First-principles data

Task: estimate the DFT-HSE06 result for BCsNa2O11P2Y2 (No. 63).
Answer: computed band gap Eg 6.75 eV

Task: estimate the r²SCAN+rVV10 result for non-crystalline Zn29.9Mg9.7Ga3.2W3.2O54 (remark: a learned potential made the glass).
Answer: dens. 5.34 g/cm³

Q: What does DFT-r2SCAN give for Cs2Ba2TiNb2O10 (Amm2)?
A: The computed smallest direct band-gap energy Eg,dir is 2.72 eV.

Q: What does DFT-r2SCAN give for AgMg15O48Si16 (No. 35) (remark: the magnetic order is undecided)?
A: The magnetic moment is 0.01 μ_B/atom.

Q: What does DFT-r2SCAN give for NaNbO2 (No. 194)?
A: The average Na vibrational frequency ωav is 247 cm^-1, the average Nb vibrational frequency ωav is 281 cm^-1 and the average O vibrational frequency ωav is 466 cm^-1.

Q: What does DFT-r2SCAN give for AuMgP (No. 156)?
A: The single-crystal elastic constant C11 is 118 GPa, the single-crystal elastic constant C12 is 75.5 GPa, the single-crystal elastic constant C13 is 29.1 GPa, the single-crystal elastic constant C33 is 170 GPa, the single-crystal elastic constant C44 is 7.2 GPa and the single-crystal elastic constant C14 is 1.1 GPa.

Task: estimate the DFT-r2SCAN result for ErFeB4 (Pbam) (remark: metallic, and in good metals electrons carry most of the heat).
Answer: Pugh ratio (K/G) 1.05, longitudinal speed of sound 7.71 km s⁻¹, transverse sound velocity 5.00 km s⁻¹, mean sound velocity vm 5.48 km s⁻¹, Debye characteristic temperature 775 K and minimum lattice thermal conductivity κ_min 2.2 W/(m·K)

Task: estimate the r²SCAN+rVV10 result for W(110) on ScN(001) (rock salt structure) (remark: this method failed its lab check).
Answer: work of interfacial separation per unit area 2.38 J m⁻², effective work of adhesion min(W_sep, 2γ_metal) 2.38 J m⁻² and contact angle (CA) 113 deg